DFT results

melt-quenched amorphous In<sub>0.47</sub>Zn<sub>0.27</sub>Zr<sub>0.16</sub>Ga<sub>0.1</sub>O<sub>1.445</sub>
functional: r2SCAN+rVV10
remark: a learned potential made the glass
lattice vibrational entropy at 300 K: 2.65 k_B per atom
ZPE: 61.3 meV per atom

amorphous Fe57B22Ni14Si7
functional: DFT (r2SCAN)
remark: a learned potential made the glass
lattice vibrational entropy at 300 K: 2.85 k_B per atom
ZPE: 51.7 meV per atom

melt-quenched amorphous Hf<sub>0.5</sub>Ti<sub>0.33</sub>W<sub>0.17</sub>O<sub>2.17</sub>
functional: r2SCAN+rVV10
remark: a learned potential made the glass
lattice vibrational entropy at 300 K: 2.33 k_B per atom
ZPE: 72.1 meV per atom

melt-quenched amorphous Ge<sub>0.05</sub>Te<sub>0.79</sub>Se<sub>0.16</sub>
functional: r2SCAN+rVV10
remark: a learned potential made the glass
lattice vibrational entropy at 300 K: 6.07 k_B per atom
ZPE: 17.8 meV per atom

melt-quenched amorphous Ge<sub>0.44</sub>Sb<sub>0.21</sub>Se<sub>0.12</sub>S<sub>0.23</sub>
functional: r2SCAN+rVV10
remark: a learned potential made the glass
lattice vibrational entropy at 300 K: 4.51 k_B per atom
ZPE: 30.0 meV per atom

melt-quenched amorphous Zn<sub>0.69</sub>Sn<sub>0.24</sub>Al<sub>0.07</sub>O<sub>1.275</sub>
functional: r2SCAN+rVV10
remark: a learned potential made the glass
lattice vibrational entropy at 300 K: 2.61 k_B per atom
ZPE: 63.1 meV per atom

amorphous La51Zr42Ge7 oxide
functional: r2SCAN+rVV10
remark: a learned potential made the glass
lattice vibrational entropy at 300 K: 2.73 k_B per atom
ZPE: 59.3 meV per atom

melt-quenched amorphous Ta<sub>0.52</sub>Nb<sub>0.41</sub>Ge<sub>0.07</sub>O<sub>2.465</sub>
functional: r2SCAN+rVV10
remark: a learned potential made the glass
lattice vibrational entropy at 300 K: 2.41 k_B per atom
ZPE: 72.2 meV per atom

amorphous Ge38Ga29Se33
functional: r2SCAN+rVV10
remark: a learned potential made the glass
lattice vibrational entropy at 300 K: 4.39 k_B per atom
ZPE: 29.5 meV per atom

amorphous Si67B19Al14 oxynitride with 60% N
functional: r2SCAN+rVV10
remark: a learned potential made the glass
lattice vibrational entropy at 300 K: 1.31 k_B per atom
ZPE: 112 meV per atom

melt-quenched amorphous Sb<sub>0.23</sub>Te<sub>0.38</sub>Se<sub>0.39</sub>
functional: r2SCAN+rVV10
remark: a learned potential made the glass
lattice vibrational entropy at 300 K: 5.80 k_B per atom
ZPE: 19.2 meV per atom

a-Co<sub>0.55</sub>Fe<sub>0.31</sub>B<sub>0.14</sub>
functional: DFT (r2SCAN)
remark: a learned potential made the glass
lattice vibrational entropy at 300 K: 3.18 k_B per atom
ZPE: 44.6 meV per atom

melt-quenched amorphous AlSiO<sub>x</sub>N<sub>y</sub> (Al:Si = 56:44, O:N = 50:50)
functional: r2SCAN+rVV10
remark: a learned potential made the glass
lattice vibrational entropy at 300 K: 1.43 k_B per atom
ZPE: 100 meV per atom

melt-quenched amorphous Ge<sub>0.32</sub>Sb<sub>0.33</sub>Te<sub>0.35</sub>
functional: r2SCAN+rVV10
remark: a learned potential made the glass
lattice vibrational entropy at 300 K: 5.52 k_B per atom
ZPE: 20.8 meV per atom

melt-quenched amorphous As<sub>0.18</sub>Sb<sub>0.27</sub>Se<sub>0.55</sub>
functional: r2SCAN+rVV10
remark: a learned potential made the glass
lattice vibrational entropy at 300 K: 5.28 k_B per atom
ZPE: 23.2 meV per atom

melt-quenched amorphous Ge<sub>0.49</sub>Te<sub>0.51</sub>
functional: r2SCAN+rVV10
remark: a learned potential made the glass
lattice vibrational entropy at 300 K: 5.46 k_B per atom
ZPE: 21.0 meV per atom

melt-quenched amorphous Zr<sub>0.47</sub>Si<sub>0.29</sub>Y<sub>0.24</sub>O<sub>1.88</sub>
functional: r2SCAN+rVV10
remark: a learned potential made the glass
lattice vibrational entropy at 300 K: 2.16 k_B per atom
ZPE: 77.2 meV per atom

melt-quenched amorphous N-H-Si-C (26 at.% H, 23 at.% Si and 20 at.% C, balance N, 2.621 g/cc)
functional: r2SCAN+rVV10
remark: a learned potential made the glass
lattice vibrational entropy at 300 K: 0.950 k_B per atom
ZPE: 172 meV per atom

melt-quenched amorphous Ge<sub>0.4</sub>Te<sub>0.43</sub>S<sub>0.17</sub>
functional: r2SCAN+rVV10
remark: a learned potential made the glass
lattice vibrational entropy at 300 K: 5.06 k_B per atom
ZPE: 25.8 meV per atom

a-Co<sub>0.45</sub>Fe<sub>0.29</sub>Ta<sub>0.05</sub>B<sub>0.21</sub>
functional: DFT (r2SCAN)
remark: a learned potential made the glass
lattice vibrational entropy at 300 K: 3.04 k_B per atom
ZPE: 48.6 meV per atom

melt-quenched amorphous Zr<sub>0.93</sub>Hf<sub>0.07</sub>O<sub>x</sub>
functional: r2SCAN+rVV10
remark: a learned potential made the glass
lattice vibrational entropy at 300 K: 2.26 k_B per atom
ZPE: 68.2 meV per atom

melt-quenched amorphous TeO<sub>2</sub>–Li<sub>2</sub>O–TiO<sub>2</sub> (80 mol% TeO<sub>2</sub>, 15 mol% Li<sub>2</sub>O, 5 mol% TiO<sub>2</sub>)
functional: r2SCAN+rVV10
remark: a learned potential made the glass
lattice vibrational entropy at 300 K: 2.79 k_B per atom
ZPE: 63.1 meV per atom

a-Ni<sub>0.71</sub>Hf<sub>0.15</sub>Al<sub>0.14</sub>
functional: DFT (r2SCAN)
remark: a learned potential made the glass; some cells are partly ordered
lattice vibrational entropy at 300 K: 3.78 k_B per atom
ZPE: 35.6 meV per atom

a-Fe<sub>0.7</sub>Co<sub>0.06</sub>B<sub>0.24</sub>
functional: DFT (r2SCAN)
remark: a learned potential made the glass
lattice vibrational entropy at 300 K: 2.83 k_B per atom
ZPE: 52.4 meV per atom